Computed values

chi-WCo₃, under uniaxial strain of -2% in the [0001] direction | LDA+SOC | magnetic moment: 0.11 μB per atom
PdPb₂Bi₂ (P4/nmm, No. 129) | optB86b-vdW | magnetic moment: 0.00 μB per atom
SrMnF₆ (P312, No. 149), in the CaMnF₆ lattice | DFT-PBEsol | magnetic moment: 0.38 μB per atom
barium ferroniobate (P6₃/mmc, No. 194) | r2SCAN+U | magnetic moment: 0.00 μB per atom
caesium gadolinium sulfate (P3̄, No. 147) | DFT-r2SCAN | magnetic moment: 0.58 μB per atom
lutetium hydride oxide (F4̄3m, No. 216) | DFT-r2SCAN | magnetic moment: 0.00 μB per atom
La8PtAs3Te4 (R-3m) | r2SCAN+rVV10 | magnetic moment: 0.13 μB per atom
TaBe3 (R-3m) | DFT (LDA) | magnetic moment: 0.00 μB per atom
Hf₃Co (Cmcm, No. 63) | DFT-r2SCAN | magnetic moment: 0.00 μB per atom
Mn₃Rh₄PdAgIn₃ (P2₁, No. 4) | DFT-r2SCAN | magnetic moment: 1.14 μB per atom
MgFeNi2C (P4/mmm) | DFT-r2SCAN | magnetic moment: 0.00 μB per atom
TlTeS (P1, No. 1) | r2SCAN+rVV10 | magnetic moment: 0.00 μB per atom